Calculated properties

[DFT-r2SCAN] RuPtAgAl [F-43m]: lowest optical phonon at the zone centre (negative if imaginary) = 139.3 cm⁻¹
[DFT-r2SCAN] NbNi3 on GaAs(001): interface energy = 0.86 J/m²
[r2SCAN+rVV10 shifted to the HSE06 gap] Cl3 Tc1 [C2/m, monoclinic]: calculated onset above band gap = 0.06 eV, onset of direct absorption at 10 per μm = 1.83 eV, efficiency of an ideal solar cell 0.5 μm thick by direct absorption = 25.7 %
[r2SCAN+U+rVV10] Cl9 Cr2 K3 Na1 [P-3m1, trigonal]: formation energy = -1.8 eV/atom
[DFT-r2SCAN] Fe5 Zr1 [F-43m, cubic]: density = 7.55 g/cm³, energy above competing phases = -9 meV/atom, cohesive energy = 4.95 eV/atom, states at Fermi level = 0.39 per eV per atom
[r2SCAN+rVV10 with HSE06 band edges] leiteite ZnAs2O4, vacant As site, site 4e at 0.01 0.73 0.09: transition level above valence band (-1/-3) = 3.56 eV, transition level below conduction band (-1/-3) = 1.28 eV
[r2SCAN+rVV10 with HSE06 band edges] W (111) contact to single-layer BiOI (remark: the sheet didn't stay whole; this method failed a lab check: a barrier's change between two contacts, against spectra): hole barrier = 2.70 eV
[DFT-r2SCAN] (103)-oriented Al3 Co2 Fe1 surface [P4/mmm, tetragonal], Al3 Co2 Fe1 termination above Al3 Co2 Fe1: tensile surface stress averaged over directions = 1.7 N/m
[r2SCAN+rVV10] Ag2 Ba1 S1 Se3 V1 [P1, triclinic]: nearest neighbours (V–S) = 2.20 Å, nearest neighbours (V–Se) = 2.35 Å, nearest neighbours (Ag–S) = 2.48 Å, nearest neighbours (Ag–Se) = 2.56 Å, nearest neighbours (Ba–S) = 3.31 Å
[r2SCAN+rVV10] Ag2HgSiTe3Se [Cm]: nearest neighbours (Si–Se) = 2.25 Å, nearest neighbours (Si–Te) = 2.54 Å, nearest neighbours (Ag–Se) = 2.60 Å, nearest neighbours (Hg–Te) = 2.79 Å
[DFT-r2SCAN] Cr1 Mg1 O6 Pb1 Zn1 [R3, rhombohedral]: volume = 12 Å³/atom
[r2SCAN+rVV10] Cu4Sn [R-3m]: formation energy = 0.0 eV/atom
[Boltzmann equation in PET-MAD, on a structure that the potential relaxed and DFT didn't] Al4 Ga2 O9 [C2/m, monoclinic], temperature: 300: mean lattice thermal conductivity at 300 K by the Boltzmann equation in a learned potential = 14.96 W/(m K), mean lattice thermal conductivity with one isotope of each element at 300 K by the Boltzmann equation in a learned potential = 15.06 W/(m K), mean width of the phonons, as a share of their frequency, at 300 K by the Boltzmann equation in a learned potential = 1.15 %, share of the lattice thermal conductivity that is tunnelling between modes at 300 K by the Boltzmann equation in a learned potential = 5.07 %, share of the heat-carrying phonons' scattering that is by four-phonon collisions at 300 K by the Boltzmann equation in a learned potential = 3.9 %, free path beyond which half of the heat is carried at 300 K by the Boltzmann equation in a learned potential = 57.5 nm
[DFT-r2SCAN] Mg2 S6 Tl3 U1 [C2/m, monoclinic]: formation energy = -1.2 eV/atom
[DFT-r2SCAN] Al3 Hf3 Ni1 Zn2 [P-62m, hexagonal]: resistivity times mean free path along worst axis = 23.5 ×10⁻¹⁶ Ω m²
[r2SCAN+rVV10] Cl8 Ga2 K1 Tl1 [R-3, rhombohedral]: mean Bader charge (K) = 0.88 e, mean Bader charge (Tl) = 0.82 e, mean Bader charge (Ga) = 1.65 e, mean Bader charge (Cl) = -0.63 e